LiGdC₂O₆ (C2/c) was studied in r²SCAN, where its n-type DOS effective mass equals 28 m_e, its conduction-band effective DOS at 300 K equals 3.7e+21 cm⁻³, its ΔE to next CB (same spin) equals 0.00 eV, its ΔE from CBM to opposite-spin CBM equals 1.25 eV, its hole effective mass equals 2.7 m_e and its hole density-of-states effective mass equals 1.8 m_e.
Within r²SCAN, IrSc₂Sr₃O₉ (P3̄m1) is found to have an n-type DOS effective mass of 5.3 m_e, a conduction-band effective DOS at 300 K of 3.1e+20 cm⁻³, a ΔE to next CB (same spin) of 0.16 eV, a hole effective mass of 3.1 m_e, a hole density-of-states effective mass of 4.6 m_e and a NV (300 K) of 2.5e+20 cm⁻³.